Q: What does vdW-DF-C09 give for the (100) surface plane of Ba2 Cd1 P2 (space group Cmc21) (film thickness 8.9 Å) (remark: doubtful: it includes the strain energy of another functional's geometry)?
A: The γ_surf is 1.02 J/m2.

Q: What does r²SCAN give for F4 Rb1 Rh1 (space group I4/mcm)?
A: The ΔE_hull is 14 meV atom⁻¹, the cohesive energy (E_coh) is 3.87 eV atom⁻¹ and the density is 4.72 g cm⁻³.

Task: estimate the PET-OMAD-S (machine-learned potential) result for As3 Ga2 In2 Sb1 (space group P3m1) (under uniaxial strain of +1.6% in the [1-100] direction, other dimensions fixed).
Answer: lowest zone-center optical phonon frequency (negative if imaginary) 29.74 cm^-1

Task: estimate the rMS-RPBEl result for Cr1 Nb3 V2 (space group Cmmm) (under biaxial strain of +3.6% in the (001) plane) (remark: doubtful: it relaxed to a cell whose proportions differ from the given one's by over 8%).
Answer: mean atomic volume 15.9 Å³/atom

Q: What does r²SCAN give for Mg in the Al matrix (T = 750 K)?
A: The grain-boundary segregation free energy ΔG_seg is -0.314 eV, the most negative segregation energy is -0.421 eV and the solute-induced volume change ΔV per solute atom is 5.55 Å³.

Q: What does LDA give for Hf2 O6 Ti1 (space group P-31m)?
A: The mean atomic volume is 11.1 Å³/atom.

Q: What does r²SCAN give for Al2 Ca3 N4 (space group Pnna) (at a temperature of 300 K)?
A: The median mean free path of heat carriers is 14 nm, the median speed of heat-carrying phonons is 3.9 km/s and the median phonon scattering time for heat-carrying modes is 3.7 ps.

Task: estimate the r²SCAN result for ilmenite-type calcium metastannate (at a temperature of 600 K).
Answer: frequency at 50% cumulative lattice thermal conductivity for 100 nm grains 87 cm^-1 and frequency at 90% cumulative lattice thermal conductivity for 100 nm grains 232 cm^-1

Q: What does r2SCAN with HSE06 band edges give for VP deposited on GaAs(100) (remark: this method failed its lab check)?
A: The Schottky barrier to the conduction band is 0.62 eV and the Schottky barrier to the valence band is 0.61 eV.

Task: estimate the r2SCAN+rVV10 result for hexagonal NbN(10-10)/Ag2SiS3(001) (remark: this method failed a lab check: work of separation).
Answer: separation work 0.50 J/m2

Task: estimate the r2SCAN+U result for the (112) surface plane of sodium ferrate(IV) (space group P-1) (terminated by O (out of NaO), with Na, Na (out of NaO) and NaFe beneath).
Answer: surface relaxation Δz of the outer O atoms (relative to the slab center, outward positive) -0.21 angstrom

Q: What does PBEsol+DMFT at 300 K with a fixed double counting give for Al1 Fe5 Mn2 (space group P4/mmm) (double counting: fixed, bands: pbesol, kelvin: 300)?
A: The DMFT magnetic-ion character of the band-edge states (lesser of the two edge values, 0 if there is no gap or a broad band defines it) is 0.00 %.

Q: What does r²SCAN give for Ce2 N6 Re1 Ti1 (space group P21/c)?
A: The mean net atomic charge of Ce from Bader analysis is 2.10 e, the mean net atomic charge of Ti from Bader analysis is 2.06 e, the mean net atomic charge of Re from Bader analysis is 2.34 e and the mean net atomic charge of N from Bader analysis is -1.43 e.

Q: What does EAM (force field) give for AuAg6 (space group R-3m) (at 10 GPa)?
A: The mean atomic volume is 16.0 Å³/atom.

Task: estimate the r2SCAN+rVV10 result for C7H9N (space group C2/c).
Answer: electric field gradient Vzz at N -9.88 ×10²¹ V/m², N quadrupolar asymmetry parameter ηQ 0.36, magnitude of the N quadrupole coupling constant 4.88 MHz and highest N NQR frequency 4.10 MHz

Task: estimate the r²SCAN result for Ca1 Pd9 Zr2 (space group P4/mmm).
Answer: average Bader volume of Ca 11.4 Å³, average Bader volume of Zr 12.4 Å³ and average Bader volume of Pd 17.8 Å³

Q: What does r2SCAN with HSE06 band edges give for Hf4CuSi4 deposited on AlGaAs2(001) (remark: this method failed its lab check)?
A: The Schottky barrier to the conduction band is 0.80 eV and the Schottky barrier to the valence band is 0.94 eV.

Q: What does r2SCAN+rVV10 give for PbB2Cl8 (space group C2/c)?
A: The ΔE_hull is 38 meV atom⁻¹, the cohesive energy (E_coh) is 3.60 eV atom⁻¹, the density is 3.19 g cm⁻³ and the formation energy with SOC is -1.184 eV atom⁻¹.

Q: What does r2SCAN+rVV10 give for Al1 Bi2 Ge5 (space group Pm)?
A: The density is 6.57 g cm⁻³, the formation energy ΔEcp relative to the most competing phases is 51 meV atom⁻¹, the cohesive energy (E_coh) is 3.59 eV atom⁻¹ and the DOS at EF is 0.11 per eV per atom.

Task: estimate the HSE result for the (001) surface plane of Ti1 V3 (space group Cmcm) (film thickness 4.2 Å).
Answer: WF 3.73 eV

Task: estimate the r²SCAN result for C2 Ti1 V1 (space group P63/mmc).
Answer: unscreened intraband plasma energy 3.53 eV, minimum unscreened plasma energy over polarizations 3.34 eV, lowest plasmon energy 12.61 eV, absorptance averaged over the solar spectrum in the opaque limit 46 %, visible light transmittance of a 10 nm film 22 % and bandwidth of hyperbolic dispersion 0.00 eV

Q: What does r2SCAN+U give for columbite-type NiV2O6 (space group Pbcn)?
A: The root mean square displacement (RMSD) of O along the crystallographic a axis at 298 K is 0.074 angstrom, the rms displacement of O along the b axis at 298 K is 0.076 angstrom and the 298 K rms displacement ⟨u_c²⟩^(1/2) of oxygen atoms is 0.071 angstrom.

Q: What does derived from AMSET without the carriers' screening of phonons (r2SCAN's bands fitted to HSE06's, with spin-orbit coupling), and from the phonons' Boltzmann equation (r2SCAN+rVV10) give for Cd3 S1 Se2 (space group Cc)?
A: The ZT_max (p-type, T = 300 K, calculated κph) is 0.0315.

Task: estimate the MS2 result for cubic caesium tin chloride (space group Pm-3m).
Answer: formation enthalpy -1.56 eV atom⁻¹

Task: estimate the r2SCAN + SOC result for Mo2 S2 Se4 W1 (space group P3m1) (remark: The undoped crystal's own electrons and holes change the coefficient by 10 μV/K or more up to 10¹⁹ per cm³ at 900 K, and the second set's often at heavier doping and lower temperature too. Those values hang on the gap, and on giving electrons and holes the same relaxation time. r2SCAN usually makes a gap too narrow. HSE06 gives these bands a gap of 1.13 eV).
Answer: intrinsic electrical conductivity in the a direction divided by the relaxation time at 600 K 0.0033 ×10¹⁸ per Ω m s and intrinsic electrical conductivity in the a direction divided by the relaxation time at 900 K 0.078 ×10¹⁸ per Ω m s

Task: estimate the GGA-PBEsol result for Ge1 Ni1 Pd1 (space group P4/nmm) (under biaxial strain of +0.75% in the (110) plane) (remark: without LO-TO splitting).
Answer: highest Γ-point phonon frequency 299 cm^-1

Task: estimate the r²SCAN result for F6 Li1 Rb1 Zn1 (space group P312) (same cell size and shape as RbLiHgF6) (remark: doubtful: two programs disagree under PBEsol).
Answer: mean density of states in a window of roughly ±0.2 eV centred on EF 1.210 states/eV per atom

Task: estimate the HSE result for O-site F in a-Si2N2O (mean value for the sites sampled) (remark: this method failed its lab check in oxides; a learned potential made the glass).
Answer: (+1/0) charge transition level above the VBM 3.04 eV and (+1/0) charge transition level below the CBM 1.64 eV

Q: What does r²SCAN give for Ca1 Ga1 O5 Ta1 (space group C2/c)?
A: The hole effective mass at 5° from [101] is 1.8 m_e, the hole effective mass at 11° from [10−1] is 3.4 m_e and the mh* (∥ b) is 6.8 m_e.

Task: estimate the r2SCAN+rVV10 result for Ba3 Ir1 Zn1 (space group P21/m).
Answer: mean atomic volume 38.0 Å³/atom

Q: What does r²SCAN give for Au1 Mg1 Pd1 Zn1 (space group Pmmm)?
A: The reflectance at 450 nm is 55 %, the reflectance at 550 nm is 65 %, the reflectance at 633 nm is 68 % and the reflectance at 650 nm is 70 %.

Q: What does r2SCAN+rVV10 give for Cl6 Hg1 Li1 Np1 (space group P312)?
A: The ΔE_hull is 92 meV atom⁻¹, the cohesive energy (E_coh) is 3.47 eV atom⁻¹, the density is 4.83 g cm⁻³ and the formation energy with SOC is -1.738 eV atom⁻¹.